Calculated properties

| Crystal | Symmetry | Method | Result |
|---|---|---|---|
| MgCdZnTe3 | P63mc | PET-OMAD-S (machine-learned potential) | conventional cell volume (Z = 2) 381.9 Å³ |
| NaLiPuBr6 | P-31c | r²SCAN+U | cell volume V 557.1 Å³; number of formula units Z 2; volume per atom 30.95 Å³ |
| Au5Ag | P4/mmm | optPBE-vdW | unit cell volume 109.4 Å³; number of formula units Z 1 |
| BaGe | Cmcm | DFT-r2SCAN | unit-cell volume 264.8 Å³; number of atoms in the cell 8 |
| HfZrTi2Si4 | Pm | DFT-PBE | cell volume 130.2 Å³; number of atoms in the cell 8 |
| TaNb3Co8 | R3m | DFT-PBEsol | unit cell volume (hexagonal axes, 36 atoms) 440.0 Å³ |
| Zn2V2O7 (zinc pyrovanadate) | P21/c | DFT-r2SCAN | unit-cell volume 514.8 Å³; number of atoms in the cell 44; volume per atom 11.70 Å³ |
| Cr2O3 (chromia) | R-3c | r²SCAN+U | unit cell volume (hexagonal axes, 30 atoms) 291.3 Å³ |
| HgMgS2 | P3m1 | SevenNet-l3i5+D3(BJ) (machine-learned potential) | unit-cell volume 96.39 Å³; number of atoms in the cell 4 |
| In3AlN3Sb | Cm | DFT-r2SCAN | cell volume V (16 atoms) 283.0 Å³ |
| ZrZnBi | I4/mmm | HISS+SOC | unit-cell volume (Z = 4) 272.7 Å³ |
| MgGe2O5 | P-1 | DFT-PBE | cell volume V 171.7 Å³; number of formula units Z 2; volume per atom 10.73 Å³ |
| Mo2SiSe2S4 | P21/m | r²SCAN+rVV10 | unit-cell volume (18 atoms) 342.7 Å³; volume per atom 19.04 Å³ |
| LaYLu2O6 | P4/mmm | MACE-MPA-0 (machine-learned potential) | unit-cell volume 148.9 Å³; number of atoms in the cell 10 |
| LiSnCl3 (lithium tin trichloride) | R3c | rev-vdW-DF2 | volume of the unit cell (hexagonal axes) 728.1 Å³; number of atoms in the cell 30 |
| MgIr2P2 | I4/mmm | DFT-r2SCAN | unit cell volume 149.5 Å³; number of atoms in the cell 10 |